Calculated properties

Crystal; Symmetry; Functional; Result
hexagonal AuBaPb; P-62m, #189; PBE; "volume of the conventional unit cell 284.1 Å³; number of atoms in the cell 9"
Hf2GaAl; Cmmm; PBE; "volume of the conventional unit cell 149.9 Å³; number of atoms in the cell 8"
hexagonal CuIn; P6_3/mmc, #194; HSE06; volume of the conventional unit cell (4 atoms) 76.49 Å³
monoclinic Co4GeSi3; Pm, #6; PBE; "volume of the conventional unit cell 96.88 Å³; number of formula units Z 1; volume per atom 12.11 Å³"
orthorhombic Ce4N4PdPt; Cmmm, #65; r2SCAN; volume of the conventional unit cell (20 atoms) 322.2 Å³
monoclinic CdMg2Se4Zn; Cm, #8; MACE-MPA-0 (machine-learned potential); "volume of the conventional unit cell 432.8 Å³; number of formula units Z 2"
Co2Ge3O8; C2/m; PET-OMat-S (machine-learned potential); volume of the conventional unit cell (26 atoms) 282.2 Å³
La2Pt2Mg; Immm; PBEsol; "volume of the conventional unit cell 230.8 Å³; number of formula units Z 2; volume per atom 23.08 Å³"
In3Al3P5Bi; P3m1; PET-MAD-S 1.6 (machine-learned potential); "volume of the conventional unit cell 295.1 Å³; number of formula units Z 1"
orthorhombic ordered W3Se0.5S1.5; Amm2, #38; r²SCAN+rVV10; volume of the conventional unit cell (20 atoms) 339.1 Å³
orthorhombic BNZr2; Cmcm, #63; r2SCAN; volume of the conventional unit cell (16 atoms) 206.1 Å³
orthorhombic AlCuHf; Cmcm, #63; r2SCAN; "volume of the conventional unit cell 379.2 Å³; number of formula units Z 8"